First-principles data

X2-yttrium oxyorthosilicate (No. 15), O 1s core electrons, reference: IrO2, in space group 136
functional: r²SCAN
binding energy from the valence band top: 528.27 eV
binding energy shift: -1.73 eV
initial state part of the shift: -4.01 eV
screening part of the shift: 2.28 eV

BaCuScSe3 (Cmcm), Sc 2p3/2 core level
functional: HSE
binding energy from the valence band top: 399.87 eV

manganese(II) selenate (No. 63), Se 3d5/2 core electrons
functional: HSE
binding energy from the valence band top: 57.54 eV

Eu7Cl2F12 (P-6), Eu 3d5/2 core level
functional: HSE
binding energy from the valence band top: 1120.89 eV

ordered W<sub>0.25</sub>Mo<sub>0.75</sub>S<sub>2</sub> (No. 187), W 4f core electrons, reference: tungsten, in space group 229
functional: r²SCAN
binding energy from the valence band top: 32.16 eV
binding energy shift: 0.76 eV
initial state part of the shift: 0.50 eV
screening part of the shift: 0.26 eV

CuBS<sub>2</sub> (No. 122), S 2p core electrons, reference: 2H-TaS2, in space group 194
functional: r²SCAN
binding energy from the valence band top: 162.89 eV
binding energy shift: 2.08 eV
initial state part of the shift: 1.35 eV
screening part of the shift: 0.73 eV

rhombohedral barium metatitanate, O 1s core electrons
functional: HSE
binding energy from the valence band top: 526.19 eV

KInP<sub>2</sub>S<sub>7</sub> (No. 5), S 2p3/2 core electrons
functional: HSE
binding energy from the valence band top: 160.45 eV

magnesium monosulfide (No. 216), S 2p3/2 core electrons
functional: HSE
binding energy from the valence band top: 159.30 eV

α-trisilicon tetranitride, N 1s core electrons, reference: TiN, in space group 225
functional: r²SCAN
binding energy from the valence band top: 396.24 eV
binding energy shift: -0.93 eV
initial state part of the shift: -2.83 eV
screening part of the shift: 1.90 eV

kesterite copper zinc tin sulphide, Cu 2p core electrons, reference: copper, in space group 225
functional: r²SCAN
binding energy from the valence band top: 932.27 eV
binding energy shift: -0.43 eV
initial state part of the shift: -1.34 eV
screening part of the shift: 0.91 eV

AlWO<sub>4</sub> (No. 12), W 4f core electrons, reference: tungsten, in space group 229
functional: r²SCAN
binding energy from the valence band top: 33.37 eV
binding energy shift: 1.97 eV
initial state part of the shift: 0.89 eV
screening part of the shift: 1.08 eV